First-principles data

r2SCAN gives tetragonal ZnGa2SnAs4 (I-42m) a volume of the conventional unit cell (16 atoms) of 383.8 Å³.
r2SCAN predicts that tetragonal PrAg5Zn (I-4m2) has a volume of the conventional unit cell (Z = 2) of 270.2 Å³.
r2SCAN gives cubic Ti3CdC (Pm-3m) a cell volume V of 75.28 Å³ and a number of atoms in the cell of 5.
r2SCAN predicts that triclinic Gd2Ge2O7 (P-1) has a unit cell volume (Z = 4) of 579.0 Å³.
r2SCAN gives tetragonal Al4PAs3 (P-4m2) a volume of the conventional unit cell of 177.9 Å³, a number of atoms in the cell of 8 and a volume per atom of 22.24 Å³.
PET-OMat-S (machine-learned potential) gives thortveitite-type In2Ge2O7 (C2/m) a volume of the unit cell of 296.7 Å³ and a number of formula units Z of 2.
LDA predicts that tetragonal Sr2IrAgC (P4/mmm) has a unit-cell volume (5 atoms) of 107.7 Å³.
r2SCAN gives monoclinic Zr6C5 (C2/m) a unit cell volume of 315.5 Å³ and a number of atoms in the cell of 22.